With PBEsol, we obtain for AgInFe<sub>2</sub>Te<sub>4</sub> (#121) a cell volume V of 460.5 Å³ and a number of atoms in the cell of 16. With MS-PBEl, we obtain for Au<sub>6</sub>CdSb (#25) a volume of the conventional unit cell of 146.2 Å³ and a number of formula units Z of 1. With PBEsol, we obtain for La<sub>5</sub>Cu<sub>4</sub>Zn (#123) a volume of the unit cell (Z = 1) of 235.0 Å³ and a volume per atom of 23.50 Å³. Calculations on Mn3FeZn12 (Im-3m) with PBEsol yield a conventional cell volume (Z = 2) of 410.5 Å³. With r2SCAN+rVV10, we obtain for Zr<sub>2</sub>OSe<sub>3</sub> (#62) a volume of the unit cell (24 atoms) of 492.2 Å³ and a volume per atom of 20.51 Å³. Calculations on ScAl<sub>2</sub>InO<sub>6</sub> (#146) with MACE-MPA-0+D3(BJ) (machine-learned potential) yield a unit-cell volume (hexagonal axes, 30 atoms) of 311.9 Å³ and a volume per atom of 10.40 Å³. With r2SCAN, we obtain for TaReSi (#189) a volume of the unit cell of 132.7 Å³ and a number of formula units Z of 3. Calculations on SrBiFeTiO6 (Pc) with r2SCAN+U yield a unit cell volume (20 atoms) of 245.0 Å³.